Simulation summary

* Cs2RbAsF6 (Fm-3m), +0.8% uniaxial strain along [110]: DD-RSH-CAM computed smallest valence-to-conduction band gap at the same k-point 8.540 eV